InGa$_{2}$Al$_{2}$B$_{3}$P$_{8}$ in P2 | DFT (PBEsol) | unit-cell volume: 274.9 Å³ | number of atoms in the cell: 16